{"formula": "UPdAs2", "sg": "P4/nmm, #129", "xc": "r²SCAN", "net magnetisation [μB per formula unit]": 0.00}